Computed values

| crystal | symmetry | theory | lightness in the CIE L*a*b* color space | CIELAB a* (+ red, − green) | b* coordinate in CIELAB colour space | CIELAB chroma |
|---|---|---|---|---|---|---|
| VFe4Ni3 | Immm | r²SCAN | 85 | 0.00 | 2 | 2 |